Calculated properties

- BaVAs2O8 (C2/m): DFT (r2SCAN) d_min(O–first shell) 1.670 Å, distance from O to its farthest first-shell neighbor 1.949 Å